{"formula": "Cr5Si3", "sg": "I4/mcm, #140", "xc": "r2SCAN-L", "remark": "in its own antiferromagnetic order", "magnetic moment [μB per formula unit]": 0.00}
{"formula": "MnCdV2O7", "sg": "C2, #5", "xc": "PBEsol", "remark": "not the ground state", "total spin moment per formula unit [μB]": 5.00}
{"formula": "Co7Ir", "sg": "Fm-3m", "xc": "r²SCAN", "magnetic moment per formula unit [μB]": 14.2}
{"formula": "UGeTe", "sg": "I4/mmm, #139", "xc": "LDA", "remark": "other calculations of this phase find no net moment", "total magnetic moment [μB per formula unit]": 1.60}
{"formula": "La2N3H3", "sg": "P-1", "xc": "r²SCAN", "total magnetic moment [μB per formula unit]": 0.00}
{"formula": "HfNF", "sg": "Pmmn", "xc": "r²SCAN", "total spin moment [μB/formula unit]": 0.00}
{"formula": "Mn2AuNiSb2", "sg": "P-62m, #189", "xc": "PBE", "remark": "another spin order may be lower", "magnetic moment [μB per formula unit]": 7.90}
{"formula": "Nb3VTe8", "sg": "R-3m, #166", "xc": "HSE06+D3(BJ)", "remark": "not the ground state", "total magnetization per formula unit [μB]": 2.86}